Simulation summary

Compound, Space group, System, Method, Remark, Result, measured
MgCdO2, R-3m, -, r2SCAN meta-GGA, -, lowest optical-branch frequency at the BZ center (negative for an imaginary mode) 161.7 cm-1; mean linear thermal expansivity at room temperature 11.22 ppm/K; α⊥c(300 K) 11.84 ppm/K; c-axis coefficient of thermal expansion (CTE) at room temperature 9.965 ppm/K; thermodynamic Grüneisen parameter γth at room temperature 1.718; Cp at room temperature 83.72 J/(mol K), -
orthorhombic La₂CrSbO₇, #74, -, r2SCAN+U, -, isochoric heat capacity CV at T = 50 K 31 J/(mol K); isochoric heat capacity CV at T = 100 K 86 J/(mol K); isochoric heat capacity CV at T = 200 K 172 J/(mol K); isochoric heat capacity CV at T = 298 K 216 J/(mol K); isochoric heat capacity CV at T = 600 K 256 J/(mol K); isochoric heat capacity CV at T = 1000 K 267 J/(mol K), -
trigonal ZrTiSe₂Te₂, #156, -, PBEsol+DMFT, -, electronic specific-heat coefficient γ 4.650 mJ/(mol K²), -
tetragonal Mg₄RhCu, #97, -, r2SCAN meta-GGA, -, hull distance 0.0 meV/atom; crystal binding energy relative to isolated atoms 2.98 eV/atom; Fermi-level density of states 0.19 per eV per atom; unenhanced Sommerfeld coefficient γ 2.70 mJ/(mol K²); density 4.07 g/cc, -
tetragonal MgZr₂Pd₂, #136, -, r2SCAN meta-GGA, -, hull distance 0.0 meV/atom; crystal binding energy relative to isolated atoms 4.85 eV/atom; Fermi-level density of states 0.64 per eV per atom; unenhanced Sommerfeld coefficient γ 7.55 mJ/(mol K²); density 7.22 g/cc, -
Ni₃In₇ in which Au and Bi respectively replace 1 of 6 Ni and 3 of 14 In atoms, -, -, r2SCAN meta-GGA, it fails the test of stability, volume change relative to the constituent elements -10.1 %; enthalpy of formation from the elements -0.0824 eV/atom; ΔE vs. competing phases 0.10 eV/atom, -
Ni₂In₃ alloyed with Cu at 3 of 8 Ni positions, -, -, r2SCAN meta-GGA, -, volume change relative to the constituent elements -10.1 %; enthalpy of formation from the elements -0.155 eV/atom; ΔE vs. competing phases 0.0016 eV/atom, -
monoclinic GeSn₃O₈, #12, -, PET-OMAD-S (machine-learned potential), -, lowest optical-branch frequency at the BZ center (negative for an imaginary mode) 121.1 cm-1; mean linear thermal expansivity at room temperature 4.803 ppm/K; thermodynamic Grüneisen parameter γth at room temperature 1.003; Cp at room temperature 223.7 J/(mol K); S(298.15 K) 208.6 J/(mol K), -
tetragonal RhIrIn₄, #123, -, r2SCAN meta-GGA, -, hull distance 33 meV/atom; crystal binding energy relative to isolated atoms 4.02 eV/atom; Fermi-level density of states 0.44 per eV per atom; unenhanced Sommerfeld coefficient γ 6.24 mJ/(mol K²); density 9.82 g/cc; formation energy with SOC -0.325 eV/atom, -
Ca2MgPt2, C2/c, -, r2SCAN meta-GGA, -, hull distance 9 meV/atom; crystal binding energy relative to isolated atoms 4.37 eV/atom; Fermi-level density of states 0.36 per eV per atom; unenhanced Sommerfeld coefficient γ 4.20 mJ/(mol K²); density 7.37 g/cc; formation energy with SOC -0.896 eV/atom, -
trigonal YPd₂ZnGa₂, #164, -, r2SCAN meta-GGA, -, hull distance 57 meV/atom; crystal binding energy relative to isolated atoms 3.96 eV/atom; Fermi-level density of states 0.39 per eV per atom; unenhanced Sommerfeld coefficient γ 5.46 mJ/(mol K²); density 7.97 g/cc, -
tetragonal Mg₂Pd₅GeSi₂, #127, -, r2SCAN meta-GGA, -, hull distance 98 meV/atom; crystal binding energy relative to isolated atoms 4.26 eV/atom; Fermi-level density of states 0.36 per eV per atom; unenhanced Sommerfeld coefficient γ 8.4 mJ/(mol K²); density 7.51 g/cc, -
orthorhombic Hf₃ZnO, #63, -, r2SCAN meta-GGA, -, hull distance 40 meV/atom; crystal binding energy relative to isolated atoms 5.91 eV/atom; Fermi-level density of states 0.51 per eV per atom; unenhanced Sommerfeld coefficient γ 6.00 mJ/(mol K²); density 12.67 g/cc; formation energy with SOC -1.227 eV/atom, -
monoclinic RbMoBr₆, #15, -, r2SCAN+U+rVV10, -, 50 K vibrational entropy 84.0 J/(mol K); 100 K vibrational entropy 176.8 J/(mol K); 200 K vibrational entropy 297.6 J/(mol K); 298 K vibrational entropy 373.6 J/(mol K); 600 K vibrational entropy 511.2 J/(mol K); 1000 K vibrational entropy 612.8 J/(mol K), -
orthorhombic La₂GaP, #63, -, r2SCAN+rVV10, -, hull distance 15 meV/atom; crystal binding energy relative to isolated atoms 5.00 eV/atom; Fermi-level density of states 0.57 per eV per atom; unenhanced Sommerfeld coefficient γ 5.40 mJ/(mol K²); density 5.55 g/cc, -
51.8In₂O₃·30Ga₂O₃·18.2SnO₂ glass, -, -, r2SCAN+rVV10, a learned potential made the glass, vibrational entropy at 300 K 2.55 k_B per atom; ZPVE 64.6 meV/atom, -
tetragonal Cr₃Ir₅, #139, -, r2SCAN meta-GGA, -, hull distance 0.0 meV/atom; crystal binding energy relative to isolated atoms 6.01 eV/atom; Fermi-level density of states 0.68 per eV per atom; unenhanced Sommerfeld coefficient γ 12.80 mJ/(mol K²); density 16.9 g/cc; formation energy with SOC -0.254 eV/atom, -
trigonal TiSnS₂Se₂, #164, under an applied pressure of 6 GPa, PBEsol+DMFT, -, electronic specific-heat coefficient γ 1.716 mJ/(mol K²), -
tetragonal Ti₂CuPd₅, #139, -2.4% (001) biaxial strain, PBEsol+DMFT, -, electronic specific-heat coefficient γ 39.408 mJ/(mol K²), -
orthorhombic BaSrNi₂Zn₂Ge₄, #21, -, PBEsol+DMFT, -, electronic specific-heat coefficient γ 13.57 mJ/(mol K²), -
trigonal Ba₂CaTe₃, #164, -, r2SCAN+rVV10, -, 50 K vibrational entropy 51.0 J/(mol K); 100 K vibrational entropy 126.6 J/(mol K); 200 K vibrational entropy 220.8 J/(mol K); 298 K vibrational entropy 279.0 J/(mol K); 600 K vibrational entropy 382.8 J/(mol K); 1000 K vibrational entropy 459.0 J/(mol K), -
orthorhombic FeAs₂ (iron diarsenide), #58, -, r2SCAN meta-GGA, -, isochoric heat capacity CV at T = 50 K 9.0 J/(mol K); isochoric heat capacity CV at T = 100 K 34.2 J/(mol K); isochoric heat capacity CV at T = 200 K 59.4 J/(mol K); isochoric heat capacity CV at T = 298 K 67.2 J/(mol K); isochoric heat capacity CV at T = 600 K 72.9 J/(mol K); isochoric heat capacity CV at T = 1000 K 74.1 J/(mol K), "heat capacity = 74.4 J/(mol K) (löllingite, natural mineral)"
triclinic LiPu₄F₁₀, #2, -, r2SCAN meta-GGA, -, hull distance 98 meV/atom; crystal binding energy relative to isolated atoms 5.24 eV/atom; Fermi-level density of states 0.72 per eV per atom; unenhanced Sommerfeld coefficient γ 25.5 mJ/(mol K²); density 8.51 g/cc; formation energy with SOC -3.607 eV/atom, -
orthorhombic CrMn₆Co₅, #65, -, r2SCAN meta-GGA, -, hull distance 30 meV/atom; crystal binding energy relative to isolated atoms 4.03 eV/atom; Fermi-level density of states 0.61 per eV per atom; unenhanced Sommerfeld coefficient γ 17.2 mJ/(mol K²); density 7.91 g/cc, -
ScNiAl3, Pnma, -, r2SCAN meta-GGA, -, hull distance 36 meV/atom; crystal binding energy relative to isolated atoms 4.47 eV/atom; Fermi-level density of states 0.45 per eV per atom; unenhanced Sommerfeld coefficient γ 5.30 mJ/(mol K²); density 3.80 g/cc, -
orthorhombic Pd₂InSn, #74, -, r2SCAN meta-GGA, -, hull distance 69 meV/atom; crystal binding energy relative to isolated atoms 3.93 eV/atom; Fermi-level density of states 0.28 per eV per atom; unenhanced Sommerfeld coefficient γ 2.60 mJ/(mol K²); density 9.91 g/cc; formation energy with SOC -0.464 eV/atom, -
orthorhombic Li₃SbS₃ (lithium thioantimonate(III)), #33, -, r2SCAN meta-GGA, -, 50 K vibrational entropy 19.6 J/(mol K); 100 K vibrational entropy 59.5 J/(mol K); 200 K vibrational entropy 136.5 J/(mol K); 298 K vibrational entropy 194.6 J/(mol K); 600 K vibrational entropy 309.4 J/(mol K); 1000 K vibrational entropy 396.9 J/(mol K), -
monoclinic EuLu₂Te₄, #10, -, r2SCAN+rVV10, -, hull distance 18 meV/atom; crystal binding energy relative to isolated atoms 4.74 eV/atom; Fermi-level density of states 0.12 per eV per atom; unenhanced Sommerfeld coefficient γ 2.03 mJ/(mol K²); density 7.06 g/cc; formation energy with SOC -1.647 eV/atom, -
trigonal Ba₃Nb₂TiO₉, #164, -, PBEsol+DMFT, -, electronic specific-heat coefficient γ 14.76 mJ/(mol K²), -
tetragonal Ti₃WAl₂, #123, -, PBEsol+DMFT, -, electronic specific-heat coefficient γ 10.170 mJ/(mol K²), -
tetragonal TaNb₁₄Au, #123, -, r2SCAN meta-GGA, -, hull distance 0.0 meV/atom; crystal binding energy relative to isolated atoms 6.40 eV/atom; Fermi-level density of states 0.90 per eV per atom; unenhanced Sommerfeld coefficient γ 34.1 mJ/(mol K²); density 9.73 g/cc; formation energy with SOC -0.065 eV/atom, -
Sr2ZnSi2O7, P-421m, -, r2SCAN meta-GGA, -, 50 K vibrational entropy 18 J/(mol K); 100 K vibrational entropy 65 J/(mol K); 200 K vibrational entropy 158 J/(mol K); 298 K vibrational entropy 236 J/(mol K); 600 K vibrational entropy 406 J/(mol K); 1000 K vibrational entropy 548 J/(mol K), -